Computed values

We ran DFT-r2SCAN on LiPtIn2 (Fm-3m) and found that its ΔE_hull is 21 meV atom⁻¹, its E_coh is 3.61 eV per atom, its density of states at the Fermi level is 0.23 per eV per atom, its γ_bare is 2.16 mJ/(mol K²), its D_calc is 10.24 g/cm³ and its E_form (SOC) is -0.580 eV per atom.
We ran PBEsol+DMFT on NbZn2In (P4/mmm) and found that its Sommerfeld coefficient is 2.512 mJ/(mol K²).
When Sc7SbS5 (Cmcm) is calculated with DFT-r2SCAN, the ΔE_hull is 17 meV atom⁻¹, the E_coh is 5.32 eV per atom, the density of states at the Fermi level is 0.64 per eV per atom, the γ_bare is 19.8 mJ/(mol K²), the D_calc is 4.00 g/cm³ and the E_form (SOC) is -1.824 eV per atom.
We ran DFT-r2SCAN on Sc4IrZn (F-43m) and found that its ΔE_hull is 54 meV atom⁻¹, its E_coh is 4.67 eV per atom, its density of states at the Fermi level is 0.89 per eV per atom, its γ_bare is 12.54 mJ/(mol K²), its D_calc is 5.94 g/cm³ and its E_form (SOC) is -0.548 eV per atom.
When ErNi2ScO5 (P-1) is calculated with PET-OMat, harmonic, at constant volume, on a structure that the potential relaxed and DFT didn't, the harmonic vibrational heat capacity at T = 298 K using a machine-learning force field (MLFF) is 181.8 J/(mol K).
When Y6Mg23 (Fm-3m) is calculated with DFT-r2SCAN, the ΔE_hull is 13 meV atom⁻¹, the E_coh is 2.28 eV per atom, the density of states at the Fermi level is 0.59 per eV per atom, the γ_bare is 40.3 mJ/(mol K²) and the D_calc is 2.52 g/cm³.
When CaRh2Ga2B (P4/mmm) is calculated with DFT-r2SCAN, the ΔE_hull is 69 meV atom⁻¹, the E_coh is 4.78 eV per atom, the density of states at the Fermi level is 0.48 per eV per atom, the γ_bare is 6.84 mJ/(mol K²) and the D_calc is 6.85 g/cm³.
When NiAs-type NbS (P63/mmc) (started as NiAs type) is calculated with PBEsol+DMFT, the Sommerfeld coefficient is 3.518 mJ/(mol K²).